Calculated properties

## Be2MnF6 [C2]
DFT-PBE results
magnetic moment: 0.00 μB/formula unit

## LiYAu4 [F-43m]
DFT (LDA) results
magnetic moment: 0.00 μB/formula unit

## AuSc6O12 [R-3]
DFT-r2SCAN results
magnetic moment: 1.00 μB/formula unit

## K2Mn3O4 [C2/c]
DFT-r2SCAN results
magnetic moment: 0.00 μB/formula unit

## rock-salt YTe [Fm-3m]
r²SCAN+rVV10 results
magnetic moment: 0.00 μB/formula unit

## AlB2-type BaGa2 [P6/mmm]
DFT-r2SCAN results
magnetic moment: 0.00 μB/formula unit

## NH4SF3 [P1]
r²SCAN+rVV10 results
magnetic moment: 0.00 μB/formula unit

## Ag3GeS3Cl [P21]
r²SCAN+rVV10 results
magnetic moment: 0.00 μB/formula unit

## BaMgAg2 [Cmcm]
DFT-r2SCAN results
magnetic moment: 0.00 μB/formula unit

## CdMnTe2 [Pmmm]
DFT-PBE results
magnetic moment: 0.00 μB/formula unit

## ZrTi3Hg5 [I4mm]
r²SCAN+rVV10 results
remark: the magnetic order is undecided
magnetic moment: 0.00 μB/formula unit

## In2CrVO6 [R3]
r²SCAN+U results
remark: the magnetic order is undecided
magnetic moment: 5.0 μB/formula unit

## HfTaGe [P4/nmm]
DFT-PBE results
magnetic moment: 0.00 μB/formula unit

## BiMgO3 [R3]
r²SCANh results
magnetic moment: 0.00 μB/formula unit

## Sc2TiN3 [C2/m]
DFT-r2SCAN results
magnetic moment: 0.00 μB/formula unit

## Os9Fe3B5 [Amm2]
DFT-PBE results
remark: another spin order may be lower
magnetic moment: 1.61 μB/formula unit

## CuNi2O3 [C2/c]
r²SCAN+U results
magnetic moment: 0.00 μB/formula unit

## TaCr2 [Fd-3m]
DFT-PBE results
magnetic moment: 0.00 μB/formula unit

## CaLa14Y [P4/mmm]
DFT-r2SCAN results
magnetic moment: 0.00 μB/formula unit

## LaNi9Si2 [I41/amd]
DFT-r2SCAN results
magnetic moment: 0.00 μB/formula unit

## CaGdGa3O7 [Cmm2]
DFT-r2SCAN results
magnetic moment: 0.00 μB/formula unit

## Fe2Ni5 [C2/m]
DFT-PBEsol results
remark: another spin order may be lower
magnetic moment: 8.16 μB/formula unit

## SrZrN2 [R-3m]
r²SCANh results
magnetic moment: 0.00 μB/formula unit

## BaNbTeO6 [P-31c]
DFT-r2SCAN results
magnetic moment: 0.00 μB/formula unit

## GdAuIn [P-62m]
DFT-PBE results
remark: other calculations of this phase find no net moment
magnetic moment: 7.14 μB/formula unit

## InAlSb2 [I-42d]
DFT-HSE06 results
magnetic moment: 0.00 μB/formula unit

## Li2VOF4 [Cmcm]
r²SCAN+U results
remark: the magnetic order is undecided
magnetic moment: 1.00 μB/formula unit

## FeNb2O6 [P42/mnm]
r²SCAN+rVV10 results
remark: other calculations of this phase find no net moment
magnetic moment: 4.00 μB/formula unit

## Bi2CoMnO6 [R3]
r²SCAN+U results
magnetic moment: 6.0 μB/formula unit

## Gd5Ru2O12 [C2/m]
DFT-r2SCAN results
magnetic moment: 0.00 μB/formula unit

## Li2Ti4Cu3 [I4/mmm]
r²SCAN+rVV10 results
magnetic moment: 0.00 μB/formula unit

## Cs2NaAcCl6 [Fm-3m]
DFT-HSE06 results
magnetic moment: 0.00 μB/formula unit